[r2SCAN] La4RuIr (Cmmm): colour parameter L* = 77, CIE 1976 a* coordinate = 1, colour coordinate b* = 5, chroma C* = 5
[r2SCAN] Ba3ZnP2O (P4/mmm): V/N = 31.3 Å³/atom
[r2SCAN+rVV10] monolayer arsenene on a Tl (0001) electrode: energy per unit area to separate the interface into unrelaxed slabs = 0.487 J m-2, interfacial spacing = 2.89 Å, work function Φ of the contact = 3.67 eV, ΔE_vac on adding the sheet = 0.486 eV
[r2SCAN+rVV10] rhombohedral CdGaSbTe (R3m), temperature: 600 K: a-axis phonon thermal conductivity κ_ph = 3.0 W/(m K), phonon thermal conductivity along b = 3.0 W/(m K), lattice thermal conductivity along the c axis = 2.4 W/(m K)
[r2SCAN+rVV10 and r2SCAN] trigonal MoS4Se2W2 (P3m1): vibrational frequency with the highest IR intensity = 294 1/cm, absolute infrared intensity of the most intense band = 96.6 km/mol, ΣI_IR = 116 km/mol, highest polar LO phonon frequency = 435 1/cm
[PBEsol] (100)-oriented tetragonal C2CaRu2 surface (I4/mmm), 7.5 Å slab: DOS near E_F (about ±0.2 eV) = 0.335 states/eV per atom
[r2SCAN + SOC] rhombohedral Al3B4DyO12 (R32), free carriers (electrons): thermopower at room temperature for a doping level of 1e+18 cm⁻³ = -704 μV K⁻¹, thermopower at room temperature for a doping level of 1e+19 cm⁻³ = -506 μV K⁻¹, thermopower at room temperature for a doping level of 1e+20 cm⁻³ = -310 μV K⁻¹, thermopower at room temperature for a doping level of 1e+21 cm⁻³ = -123 μV K⁻¹
[r2SCAN] tetragonal La2Rh4Sb3Y (P-4m2): spontaneous magnetization = 0.050 T, spin polarization of the density of states at the Fermi level = 36 %
[r2SCAN] tetragonal Ni6S2Sn (I4mm): mass per unit volume = 7.56 g cm⁻³; vs measured: Ni6S2Sn (butianite, tetragonal, I4/mmm): density = 7.353 g/cm³ (X-ray density)
[r2SCAN+rVV10] tetragonal AgAlHg2Te4 (I-42m): shear modulus = 15 GPa, elastic modulus = 40 GPa
[r2SCAN] hexagonal Pd5Ru (P-62m), uniaxial strain ∥ [11-20]: +1.5%: cell length a = 4.744 Å, cell length c = 4.494 Å, mass per unit volume = 11.88 g cm⁻³, mean nearest-neighbor separation = 2.703 Å, minimum distance from Pd to its nearest neighbors = 2.672 Å, maximum distance from Pd to its first-shell neighbors = 2.802 Å
[r2SCAN] trigonal F6IrKNa (P312): average electron effective mass = 22.00 m0
[r2SCAN] trigonal LaO6RuSc (P312): principal EFG component V_zz at the O site = 4.71 ×10²¹ V/m², O-site field-gradient asymmetry parameter = 0.48, O quadrupolar coupling constant C_Q (absolute value) = 2.92 MHz, highest nuclear quadrupole resonance frequency of oxygen = 0.840 MHz
[PBEsol] tetragonal Ag2CuNi (P4/mmm): lowest optical-branch frequency at the BZ center (negative for an imaginary mode) = 103.6 1/cm
[LDA (VWN)] orthorhombic Ir5Ta (Cmmm): DOS near E_F (about ±0.2 eV) = 0.614 states/eV per atom
[r2SCAN with HSE06 band edges] orthorhombic CaGa2S4 (Fddd), Mg atom occupying a Ga lattice site (MgGa), Wyck. 32h, x/a = 0.09, y/b = 0.3, z/c = 0.25 (remark: further charges may be stable): zero-phonon line for electron capture in charge state 0 = 3.30 eV, relaxation energy E_rel (electron capture, initial charge 0) = 0.63 eV, average phonon energy for electron capture in charge state 0 = 33 meV, lower bound to the Huang-Rhys S factor for electron capture at a centre in charge state 0 = 19.2, classical electron capture barrier for charge state 0 = 2.82 eV, luminescence peak if a centre of charge 0 captures an electron radiatively = 2.67 eV
[r2SCAN+rVV10] monoclinic BiRhSr (P21/m): density of electronic states at ε_F = 0.43 per eV per atom
[r2SCAN+rVV10] orthorhombic NH4Al(CO3)(OH)2 (Pnma): ω_max = 3593 1/cm, highest Γ-point LO phonon wavenumber = 3593 1/cm, arithmetic mean of the phonon frequencies = 1072 1/cm, T_D derived from the average phonon frequency = 2056 K, largest phonon DOS gap = 1351 1/cm, vibrational zero-point energy = 199.4 meV/atom
[r2SCAN+U] monoclinic CrF3K: C44 = 13.8 GPa, C55 = 19.5 GPa, C66 = 15.0 GPa, C15 = -6.9 GPa, C25 = -0.7 GPa, C35 = 2.4 GPa
[r2SCAN+U+rVV10] K2TlCuBr5 (Cmc21): Cu 3d-band center vs. VBM (occupied states) = -1.68 eV, 4p orbital population per Br atom (occupied states) = 5.5, Br 4p-band center vs. VBM (occupied states) = -2.35 eV
[HSE06] wurtzite AlN (P63mc), Zn on Al's site next to interstitial H: magnetic moment (q = +1) = 1 μB, magnetic moment (q = 0) = 0 μB, magnetic moment (q = -2) = 0 μB
[r2SCAN] orthorhombic CTi2 (Cmcm), keeping the Ti2O lattice: bulk resistivity at room temperature = 23.2 uOhm cm
[r2SCAN with HSE06 band edges] orthorhombic S4Y2Zn (Pnma), Mg atom occupying an Y lattice site (MgY), 4a site, fractional coordinates 0, 0, 0, growth limit where the defect forms most readily: defect formation energy E^f for a mid-gap Fermi level = 0.16 eV
[PET-OMat-S (machine-learned potential)] orthorhombic AgCu3Nb6 (Amm2), under biaxial strain of -0.75% in the (010) plane: V/N = 16.4 Å³/atom
[r2SCAN] La5Ir2Sb (I4/mcm), 121Sb Mössbauer spectrum: Sb isomer shift relative to InSb = 1.39 mm/s, eQV_zz(Sb) = 0.43 mm/s, principal EFG component V_zz at the Sb site = -0.98 ×10²¹ V/m², Sb-site field-gradient asymmetry parameter = 0.00
[r2SCAN + SOC] rhombohedral InS3Y (R-3): r2SCAN band gap with spin-orbit coupling = 2.25 eV
[HSE06] orthorhombic CsGdMgS3 (Cmcm): theoretical electronic band gap = 3.84 eV
[r2SCAN] orthorhombic Al2O6Se (Pnnm): C11 = 221 GPa, C12 = 72.5 GPa, C13 = 120 GPa, C22 = 445 GPa, C23 = 115 GPa, C33 = 404 GPa
[r2SCAN] alpha-HoKO8W2: vibrational free energy at 50 K = 68 meV/atom, vibrational free energy at 100 K = 66 meV/atom, vibrational free energy at 200 K = 55 meV/atom, vibrational free energy at 298 K = 37 meV/atom, vibrational free energy at 600 K = -54 meV/atom, vibrational free energy at 1000 K = -230 meV/atom
[r2SCAN+rVV10] FrEuI3 (Cmcm): distance to the convex hull = 0.0 meV/atom, mass per unit volume = 5.41 g cm⁻³, formation energy with SOC = -1.812 eV atom⁻¹
[r2SCAN+rVV10 with HSE06 band edges] monoclinic AsCuO4 (C2/m), Co atom occupying a Cu lattice site (CoCu), host decomposition products as atomic reservoirs (remark: further charges may be stable): defect formation energy ΔH_D,q (q = +2, E_F = E_V) = 0.34 eV, defect formation energy ΔH_D,q (q = +1, E_F = E_V) = -0.25 eV, defect formation energy ΔH_D,q (q = 0, E_F = E_V) = 0.64 eV
[r2SCAN] hexagonal Nb3NiS6 (P6322): nickel 3d density of states at the Fermi energy per eV per nickel atom = 0.34, niobium 4d density of states at the Fermi energy per eV per niobium atom = 0.81, sulfur 3p density of states at the Fermi energy per eV per sulfur atom = 0.12